Within r²SCAN, La2 Pt3 Rh1 Zn4 (space group P-4m2, No. 115) is found to have an imaginary part of the interband dielectric function at 0.5 eV of 51, an imaginary part of the interband dielectric function at 0.75 eV of 42, an imaginary part of the interband dielectric function at 1 eV of 43, an imaginary part of the interband dielectric function at 1.25 eV of 28, an imaginary part of the interband dielectric function at 1.5 eV of 23 and an imaginary part of the interband dielectric function at 2 eV of 16.
Cu1 La2 Ru1 (space group Amm2, No. 38) was studied in r²SCAN, where its imaginary part of the interband dielectric function at 0.5 eV equals 51, its imaginary part of the interband dielectric function at 0.75 eV equals 41, its imaginary part of the interband dielectric function at 1 eV equals 39, its imaginary part of the interband dielectric function at 1.25 eV equals 38, its imaginary part of the interband dielectric function at 1.5 eV equals 35 and its imaginary part of the interband dielectric function at 2 eV equals 26.
Al1 Mn1 Ni6 (space group P4/mmm, No. 123) was studied in r²SCAN, where its imaginary part of the interband dielectric function at 0.5 eV equals 37, its imaginary part of the interband dielectric function at 0.75 eV equals 43, its imaginary part of the interband dielectric function at 1 eV equals 35, its imaginary part of the interband dielectric function at 1.25 eV equals 29, its imaginary part of the interband dielectric function at 1.5 eV equals 22 and its imaginary part of the interband dielectric function at 2 eV equals 29.
Within r²SCAN, Ni3 Sc2 Si4 (space group Cmce, No. 64) is found to have an imaginary part of the interband dielectric function at 0.5 eV of 73, an imaginary part of the interband dielectric function at 0.75 eV of 38, an imaginary part of the interband dielectric function at 1 eV of 32, an imaginary part of the interband dielectric function at 1.25 eV of 30, an imaginary part of the interband dielectric function at 1.5 eV of 26 and an imaginary part of the interband dielectric function at 2 eV of 19.